Calculated properties

When CsGdMnSe$_{3}$ in Cmcm is calculated with r2SCAN+rVV10, the band gap pressure coefficient is -36.0 meV/GPa, the calculated band gap volume deformation potential is 0.93 eV, the calculated logarithmic volume derivative of the minimum direct bandgap is 0.89 eV, the normalized volume derivative of the magnetic moment, (V/M)(dM/dV) is 0.03 and the bulk modulus is 25.8 GPa.
We ran r2SCAN+rVV10 shifted to the HSE06 gap on Na$_{2}$CeSc$_{2}$Se$_{6}$ in C2/m and found that its calculated absorption edge offset above E$_{g}$ is 0.36 eV, its photon energy hν at the 10 per micron onset of direct absorption is 2.54 eV, its α at 589 nm (direct transitions only) is 0.12 per μm and its η$_{max}$ of an ideal 0.5 μm thick solar cell (direct transitions only) is 14.9 %.
When a beryllium divacancy in wurtzite beryllium oxide is calculated with PBE0 (remark: v_Be–v_Be can rearrange into a lower defect), the acceptor ionization energy (-1/0) is 2.21 eV and the (-2/-1) defect level above the top of the valence band is 2.80 eV.
When Sb$_{2}$O(SO$_{4}$)$_{2}$ in P4$_{1}$2$_{1}$2 is calculated with r2SCAN meta-GGA, the m$_{e}$* is 3.30 m_0.
We ran r2SCAN meta-GGA on Ba$_{4}$MgSi$_{2}$N$_{6}$ in Fddd and found that its root-mean-square displacement of Ba along one axis at 298 K is 0.098 Å, its root-mean-square displacement of Mg along one axis at 298 K is 0.087 Å, its root-mean-square displacement of Si along one axis at 298 K is 0.076 Å and its root-mean-square displacement of N along one axis at 298 K is 0.104 Å.
When InSeS(12$\bar{1}$) surface in P2$_{1}$/c is calculated with r2SCAN+rVV10, the surface formation energy is 0.49 J/m^2.
When Ti$_{6}$IrZn in Pm$\bar{3}$ is calculated with r2SCAN meta-GGA, the unscreened Drude ħω_p is 2.69 eV, the lowest-energy plasmon is 16.17 eV, the −ε′/ε″ (633 nm) is 0.28, the solar-weighted absorptance of an optically thick sample is 38 %, the T$_{vis}$ of a 10 nm film is 23 % and the mean interband ε″ (800–2500 nm) is 53.
When Nb$_{6}$AlSn(321) surface in Pm$\bar{3}$ is calculated with GGA-PBEsol, the work function Φ is 3.96 eV.
We ran r2SCAN+rVV10 on AgPtH$_{2}$Cl$_{8}$ in C2/m and found that its calculated lowest direct bandgap is 0.25 eV and its calculated band gap in the presence of spin-orbit coupling is 0.15 eV.
We ran r2SCAN meta-GGA on K2NiS2 in Immm and found that its effective hole mass parallel to a is 1.2 m_0 and its m*$_{h}$,b is 4.2 m_0.
When Sr$_{5}$Ta$_{5}$O$_{17}$ in Pnnm is calculated with r2SCAN meta-GGA, the density is 7.19 g/cc.
We ran PET-OMat-S (machine-learned potential) on K$_{2}$ThCu$_{2}$S$_{4}$ in C2/m and found that its V/N is 23.4 Å3/atom.
When InCrF$_{3}$ in P$\bar{1}$ is calculated with r2SCAN+U+rVV10, the largest sphere-integrated spin magnetic moment is 2.84 Bohr magnetons.
We ran r2SCAN+rVV10 shifted to the HSE06 gap on RbNa$_{2}$AcBr$_{6}$ in R3 and found that its static refractive index n(0) is 1.72, its ε$_{inf}$ is 2.95, its real refractive index (589 nm) is 1.75, its long-wavelength birefringence is 0.008, its optical birefringence at 589 nm is 0.008 and its Abbe number V$_{d}$ is 34.
We ran r2SCAN+rVV10 on Sr$_{2}$CaMgSe$_{4}$ in P2/m and found that its V$_{zz}$(Ca) is 0.58 ×10²¹ V/m², its asymmetry parameter of the electric field gradient at Ca is 0.39, its Ca NQCC (absolute value) is 0.577 MHz, its highest NQR transition frequency for Ca is 0.122 MHz, its V$_{zz}$(Mg) is -0.148 ×10²¹ V/m² and its asymmetry parameter of the electric field gradient at Mg is 0.73.
We ran r2SCAN+U shifted to the HSE06 gap on Ca$_{2}$NiMnCm$_{2}$O$_{8}$ in Cm and found that its photon energy hν at the 1 per micron onset of direct absorption is 2.85 eV, its calculated absorption edge offset above E$_{g}$ is 0.02 eV, its photon energy hν at the 10 per micron onset of direct absorption is 3.01 eV, its α at 589 nm (direct transitions only) is 0.00 per μm and its η$_{max}$ of an ideal 0.5 μm thick solar cell (direct transitions only) is 6.2 %.
We ran r2SCAN meta-GGA on Hf$_{5}$Ge$_{3}$/Ge(100) and found that its interface energy is 0.56 J/m^2.
We ran r2SCAN meta-GGA on Tl2P2S6 in Immm and found that its average on-site force constant of Tl is 16 N/m, its average on-site force constant of P is 370 N/m and its average on-site force constant of S is 150 N/m.
We ran r2SCAN + spin-orbit coupling on holes in Ca$_{2}$InSbO$_{6}$ in P2$_{1}$/c (remark: The holes are so heavy that they may hop rather than move in bands, which the calculation assumes) and found that its Seebeck coefficient S at T = 600 K and doping concentration 1e+18 cm⁻³ is 817 μV/K, its Seebeck coefficient S at T = 600 K and doping concentration 1e+19 cm⁻³ is 618 μV/K, its Seebeck coefficient S at T = 600 K and doping concentration 1e+20 cm⁻³ is 420 μV/K and its Seebeck coefficient S at T = 600 K and doping concentration 1e+21 cm⁻³ is 225 μV/K.
We ran r2SCAN+rVV10 on NbNiSe$_{2}$ in P2$_{1}$/c and found that its Bader partial charge averaged over Ni sites is 0.01 e, its Bader partial charge averaged over Nb sites is 1.35 e and its Bader partial charge averaged over Se sites is -0.68 e.
When Fe$_{4}$Co$_{2}$GeSi in P$\bar{4}$m2 is calculated with r2SCAN meta-GGA, the L* value is 82, the CIE a* is -1, the b* value is 6 and the C* (CIELAB color) is 6.
When β-Zr$_{2}$N$_{2}$S is calculated with r2SCAN + spin-orbit coupling (remark: The undoped crystal's own electrons and holes change the coefficient by 10 μV/K or more up to 10¹⁸ per cm³ at 900 K, and the second set's often at heavier doping and lower temperature too. Those values hang on the gap, and on giving electrons and holes the same relaxation time. r2SCAN usually makes a gap too narrow. HSE06 gives these bands a gap of 1.43 eV), the S$_{undoped}$(600 K) is -109 μV/K.
When Pt$_{2}$Zn$_{3}$Sn$_{2}$ in P6$_{3}$/mmc is calculated with r2SCAN meta-GGA, the 5p-projected electron count per Sn site in the occupied bands is 2.9 and the centre of gravity of the occupied Sn 5p states with respect to the Fermi energy is -3.64 eV.
When O on N's site next to Y on Al's site in wurtzite AlN in P63mc is calculated with HSE06 hybrid DFT, the pairing energy for Fermi level at the valence band maximum (positive = bound) is 0.44 eV, the pairing energy for Fermi level in the middle of the gap (positive = bound) is 0.56 eV, the pairing energy for Fermi level at the conduction band minimum (positive = bound) is 0.83 eV and the pairing energy for neutral pair from neutral constituents (positive = bound) is 0.86 eV.
When BaRu$_{2}$C$_{2}$ in Fddd is calculated with r2SCAN meta-GGA, the imaginary part of the interband dielectric function at 0.5 eV is 38, the imaginary part of the interband dielectric function at 0.75 eV is 16, the imaginary part of the interband dielectric function at 1 eV is 16, the imaginary part of the interband dielectric function at 1.25 eV is 16, the imaginary part of the interband dielectric function at 1.5 eV is 16 and the imaginary part of the interband dielectric function at 2 eV is 16.
When BaAu$_{2}$SiSe$_{3}$S in P1 is calculated with r2SCAN meta-GGA (remark: signs depend on the cell's orientation), the d22 coefficient for second-harmonic generation is -1.45 pm/V, the d11 coefficient for second-harmonic generation is 1.15 pm/V, the d31 coefficient for second-harmonic generation is 0.08 pm/V and the d14 coefficient for second-harmonic generation is 0.02 pm/V.
When Ga on In's site in InGa2Sb3 in Cc (in the growth that favours it most) is calculated with r2SCAN+rVV10 with HSE06 band edges, the energy of formation for net charge 0 with the electron chemical potential at the VBM is 0.02 eV.
When YMg$_{9}$Zn$_{2}$ in I4$_{1}$/amd is calculated with r2SCAN meta-GGA, the intensity reflection coefficient at 450 nm is 75 %, the intensity reflection coefficient at 550 nm is 74 %, the intensity reflection coefficient at 633 nm is 74 % and the intensity reflection coefficient at 650 nm is 75 %.
We ran r2SCAN meta-GGA on Ni12SnGe3 in P4/mmm and found that its V$_{zz}$(Sn) is 2.13 ×10²¹ V/m² and its asymmetry parameter of the electric field gradient at Sn is 0.00.
We ran r2SCAN meta-GGA on SrCu(TeO3)2 in C2/c (remark: without LO-TO splitting) and found that its maximum zone-center phonon frequency (no LO-TO splitting) is 804 cm⁻¹.
When a SiS$_{2}$(010)/Bi$_{2}$TeO$_{5}$(100) junction is calculated with r2SCAN+rVV10, the work of separation is 0.230 J/m^2, the shortest interfacial contact distance is 3.13 Å and the interface dipole potential is 0.0154 eV.
When langasite-type La$_{3}$Ga$_{5}$ZrO$_{14}$ (at 300 K) is calculated with r2SCAN meta-GGA, the lattice thermal conductivity κ$_{L}$ in the a direction is 1.2 W/m-K, the κ$_{L}$ along b is 1.2 W/m-K and the phonon thermal conductivity parallel to c is 1.8 W/m-K.